DFT results

hexagonal GdInO3 by r²SCAN -> unit cell volume 432.0 Å³, number of atoms in the cell 30
Sr3Mn2FeO9 [No. 156] by GGA-PBEsol -> unit cell volume (15 atoms) 164.2 Å³, volume per atom 10.95 Å³
Li3ScCl6 [C2] by r²SCAN -> volume of the conventional unit cell (80 atoms) 1665 Å³, volume per atom 20.81 Å³
Zn4Al3InN4O4 [P1] by GGA-PBEsol -> cell volume V 186.8 Å³, number of atoms in the cell 16
Li3Sb [No. 225] by GGA-PBEsol -> unit cell volume (Z = 4) 272.5 Å³
CaMg3Se4 [No. 221] by LDA -> volume of the conventional unit cell 170.1 Å³, number of atoms in the cell 8
CrMn2Al [P4/mmm] by GGA-PBEsol -> unit cell volume 45.34 Å³, number of formula units Z 1
WMoGeSi3 [No. 123] by r²SCAN -> cell volume V 165.6 Å³, number of formula units Z 2
AgSb2Au [No. 65] by GGA-PBE -> unit cell volume (8 atoms) 190.0 Å³
CaWS4 [No. 88] by GGA-PBEsol -> unit-cell volume 560.3 Å³, number of formula units Z 4
YH2S2Cl [No. 11] by r²SCAN -> unit-cell volume 228.1 Å³, number of atoms in the cell 12
NiPt [No. 221] by GGA-PBE -> unit cell volume (2 atoms) 26.60 Å³
pyrite-type MnTe2 by r2SCAN+rVV10 -> cell volume (12 atoms) 328.2 Å³, volume per atom 27.35 Å³
2H-TaS2 [No. 194] by r2SCAN+D3(BJ) -> volume of the conventional unit cell 115.5 Å³, number of formula units Z 2, volume per atom 19.26 Å³
Cu2In4SbPS4 [C222] by PET-OMat-S (machine-learned potential) -> cell volume (Z = 2) 592.1 Å³, volume per atom 24.67 Å³
Ca2TiPtO6 [No. 12] by GGA-PBE -> conventional cell volume (20 atoms) 231.2 Å³, volume per atom 11.56 Å³
Ca8Rh2Au3 [Cmmm] by r²SCAN -> volume of the unit cell (26 atoms) 694.7 Å³
BaIrIn2 [R3m] by r²SCAN -> unit-cell volume (hexagonal axes) 342.4 Å³, number of atoms in the cell 12
MoW3Sb6 [No. 8] by SOGGA -> cell volume V 410.4 Å³, number of atoms in the cell 20
Bi9Zn2Br9 [P321] by r²SCAN -> unit cell volume (Z = 1) 809.6 Å³
Mg2Cd2TeSe3 [No. 5] by r2SCAN+rVV10 -> unit cell volume (16 atoms) 459.4 Å³
PbS [No. 194] by GGA-PBEsol -> unit cell volume 125.3 Å³, number of formula units Z 2
cubic RbPbBr3 by GGA-PBE -> unit cell volume 213.3 Å³, number of atoms in the cell 5
Ni5PdC2 [No. 5] by r²SCAN -> unit cell volume (16 atoms) 163.6 Å³